crystal	symmetry	system	functional	remark	result
half-Heusler NbRuSb	F-43m	-	r2SCAN meta-GGA	-	powder d_eff 71.3 pm/V; largest nonlinear optical coefficient d with fundamental and second harmonic polarised in the same direction 97.4 pm/V; index of refraction 4.485; Miller's ratio 0.010 pm/V
KGaH2	Pnma	-	r2SCAN + spin-orbit coupling	-	spin-orbit-induced spin splitting in the valence band 0.00 meV; coefficient α of the SOC-induced valence-band spin splitting 0.00 eV Å; CB spin splitting 0.00 meV; conduction-band spin-splitting coefficient α 0.00 eV Å
orthorhombic AlZr3O	Cmcm	-	r2SCAN meta-GGA	-	spectral reflectance R(λ) at 450 nm 48 %; spectral reflectance R(λ) at 550 nm 50 %; spectral reflectance R(λ) at 633 nm 49 %; spectral reflectance R(λ) at 650 nm 49 %
orthorhombic ZnPtYLa	Amm2	-	r2SCAN meta-GGA	-	bulk modulus 72 GPa
CsNO2	Amm2	-	LAK	doubtful	conduction-band effective mass 2.39 m₀
monoclinic RuAsSe	P21	Va_Se center, site 2a at 0.35 0.88 0.88, in the growth that favours it most	r2SCAN with HSE06 band edges	further charges may be stable	defect formation energy at the valence band maximum (q = +2) 2.47 eV; defect formation energy at the valence band maximum (q = 0) 2.43 eV; defect formation energy at the valence band maximum (q = -1) 3.68 eV; defect formation energy at the valence band maximum (q = -2) 4.97 eV
hexagonal InZnTi4O2	P-6m2	-	r2SCAN meta-GGA	-	V/N 13.6 Å³ per atom
cubic InRuLi2	F-43m	-	GGA-PBEsol	-	bulk modulus 82 GPa
tetragonal BiGaCoLa2	P4/mmm	-	r2SCAN+rVV10	-	minimum cobalt–gallium bond distance d_min 2.31 angstrom; minimum lanthanum–cobalt bond distance d_min 2.64 angstrom; minimum lanthanum–bismuth bond distance d_min 3.50 angstrom
orthorhombic Sn4IrRhBa2	Amm2	-	r2SCAN meta-GGA	-	formation energy from the elements -0.65 eV/atom
CdIn2GeN4	I-42m	-	HSE06+D3	-	V/N 13.9 Å³ per atom
tetragonal SnAl2BeN4	I-42m	-	r2SCAN meta-GGA	-	formation energy from the elements -1.01 eV/atom
K3YBi2Te6	C2/m	-	r2SCAN+rVV10	-	conduction-band effective mass 0.45 m₀
hexagonal Nb4SiC2Sb	P-6m2	-	SevenNet-l3i5 (machine-learned potential)	-	lowest ω_opt(Γ) (< 0 if imaginary) 72.12 cm⁻¹
monoclinic Ni2Pd6Fe7Mn	C2	-	GGA-PBEsol	-	net spin moment 1.65 Bohr magnetons per atom
tetragonal ordered FrNaTe0.75Se0.25	I4mm	-	HSE06 hybrid DFT	without LO-TO splitting	highest-frequency Γ mode without LO–TO splitting 181 cm⁻¹
hexagonal AlIrHf	P-62m	-	r2SCAN meta-GGA	-	ε_2^inter(0.5 eV) 83; ε_2^inter(0.75 eV) 41; ε_2^inter(1 eV) 19; ε_2^inter(1.25 eV) 13; ε_2^inter(1.5 eV) 9.8; ε_2^inter(2 eV) 18
monoclinic LaNaCl4	C2/c	-	r2SCAN+rVV10	-	conduction-band density-of-states effective mass 44 m₀; electron effective density of states (Nc) at 300 K 7.4e+21 cm⁻³; energy separation to the next conduction band 0.00 eV; effective mass of holes 2.5 m₀; m*_DOS,h 3.6 m₀; hole effective density of states (Nv) at 300 K 1.7e+20 cm⁻³
orthorhombic B6S	Pbcm	-	r2SCAN+rVV10	-	formation energy from the elements -0.30 eV/atom
tetragonal Al4PtGd2Ge2	I4/mmm	-	r2SCAN meta-GGA	-	net spin moment 0.00 Bohr magnetons per atom
monoclinic Np2CeCs2S6	C2/m	-	r2SCAN+rVV10 shifted to the HSE06 gap	-	theoretical optical absorption onset relative to E_g 0.00 eV; photon energy at which the direct absorption coefficient reaches 10 μm⁻¹ 2.18 eV; absorption coefficient at 589 nm from direct transitions 1.2 per μm; ideal solar cell efficiency η (thickness L = 0.5 μm, direct absorption) 22.5 %
orthorhombic Ti3Se	Cmcm	-	r2SCAN meta-GGA	-	V/N 16.3 Å³ per atom
rhombohedral ZrMnO3	R3c	at 300 K	r2SCAN+U	-	median phonon MFP for thermal transport 46 nm; median phonon group velocity (heat-carrying modes) 3.4 km/s; thermal-conductivity-weighted median phonon lifetime 11 ps
Y3In2Ga2	C2/m	-	r2SCAN meta-GGA	-	D(E_F) 0.63 per eV per atom
orthorhombic PtNi2Hf5	Ibam	-	r2SCAN meta-GGA	-	average Bader volume of Hf 15.8 Å^3; average Bader volume of Ni 18.8 Å^3; average Bader volume of Pt 28.9 Å^3
tetragonal ordered Mg0.2Zn0.8Se	I-4m2	-4.5% biaxial strain in the (001) plane	PET-MAD-S 1.6 (machine-learned potential)	-	V/N 22.4 Å³ per atom
tetragonal In2Mg9Ba	I41/amd	-	r2SCAN meta-GGA	-	formation energy from the elements -0.16 eV/atom
tetragonal Sn7Ir5	I4mm	(101)-oriented surface, outermost layer a half layer of Sn, subsurface Ir	r2SCAN meta-GGA	-	work function φ 4.55 eV
tetragonal Ga10Os3Er2	P4/mbm	-	r2SCAN meta-GGA	metallic, and in good metals electrons carry most of the heat	bulk/shear modulus ratio 1.64; P-wave velocity V_P 4.90 km/s; S-wave velocity V_S 2.84 km/s; v_m 3.15 km/s; Debye temp. 369 K; minimum lattice thermal conductivity κ_min 0.91 W m-1 K-1
monoclinic ordered LiIn0.5Al0.5SSe	C2	-	GGA-PBEsol	-	formation energy from the elements -1.03 eV/atom
a-SiLaBaOx (Si:La:Ba = 52:25:23)	-	-	r2SCAN+rVV10	a learned potential made the glass; this method failed its lab check; its conductivities tend to be low	AF thermal conductivity at 300 K 0.516 W m-1 K-1; thermal diffusivity at 300 K 0.281 mm²/s
Ca4Bi2O	I4/mmm	electrons	r2SCAN + spin-orbit coupling	The undoped crystal's own electrons and holes change the coefficient by 10 μV/K or more up to 10¹⁸ per cm³ at 900 K, and the second set's often at heavier doping and lower temperature too. Those values hang on the gap, and on giving electrons and holes the same relaxation time. r2SCAN usually makes a gap too narrow. HSE06 gives these bands a gap of 0.87 eV	Seebeck coefficient at 300 K and a carrier concentration of 1e+18 cm⁻³ -341 uV/K; Seebeck coefficient at 300 K and a carrier concentration of 1e+19 cm⁻³ -160 uV/K; Seebeck coefficient at 300 K and a carrier concentration of 1e+20 cm⁻³ -53 uV/K